Calculated properties

InGa$_{2}$B$_{2}$Sb$_{5}$ in R3m / GGA-PBEsol / unit-cell volume (hexagonal axes): 753.9 Å³ / number of formula units Z: 3 / volume per atom: 25.13 Å³
TaPtS2Se2 in C2/m / rVV10 / unit-cell volume (Z = 2): 266.9 Å³ / volume per atom: 22.24 Å³
CaFe$_{3}$O$_{5}$ in Cmcm / r²SCAN / unit-cell volume (36 atoms): 378.0 Å³
NiCu$_{2}$Al$_{3}$ in Cmmm / r²SCAN / unit-cell volume (12 atoms): 150.5 Å³
HfZr$_{3}$Ni$_{6}$ in Cm / GGA-PBEsol / unit-cell volume: 296.2 Å³ / number of atoms in the cell: 20
Pd$_{6}$GeSi$_{2}$ in P$\bar{6}$2m / PET-OMat-S (machine-learned potential) / unit-cell volume: 133.0 Å³ / number of atoms in the cell: 9
RuPt$_{4}$Au in Amm2 / PET-OMat-S (machine-learned potential) / unit-cell volume (Z = 2): 188.8 Å³
B$_{2}$GaAl$_{2}$N$_{5}$ in I$\bar{4}$m2 / PET-OMAD-S+D3(BJ) (machine-learned potential) / unit-cell volume (20 atoms): 170.3 Å³ / volume per atom: 8.516 Å³
NaPt$_{2}$S$_{3}$ in R$\bar{3}$m / r²SCAN / unit-cell volume (hexagonal axes): 740.1 Å³ / number of formula units Z: 6 / volume per atom: 20.56 Å³
L10 IrMn / GGA-PBEsol / unit-cell volume: 25.28 Å³ / number of atoms in the cell: 2
Be$_{4}$S$_{3}$O in Amm2 / HSE06 / unit-cell volume: 203.9 Å³ / number of formula units Z: 2
ZrNb$_{2}$AlC$_{2}$ in P6$_{3}$/mmc / PET-OMAD-S (machine-learned potential) / unit-cell volume: 166.4 Å³ / number of formula units Z: 2
Na$_{3}$LiU$_{3}$Se$_{8}$ in R$\bar{3}$m / r2SCAN+rVV10 / unit-cell volume (hexagonal axes, 45 atoms): 1195 Å³
niobium(IV) oxide (NbO$_{2}$) in R3m / r2SCAN+D3(BJ) / unit-cell volume (hexagonal axes, Z = 3): 110.4 Å³
GeSi$_{7}$C$_{8}$ in R3m / PET-OMAD-S (machine-learned potential) / unit-cell volume (hexagonal axes): 505.8 Å³ / number of atoms in the cell: 48 / volume per atom: 10.54 Å³
SrPbBr$_{2}$F$_{2}$ in P4mm / r²SCAN / unit-cell volume: 133.3 Å³ / number of formula units Z: 1 / volume per atom: 22.22 Å³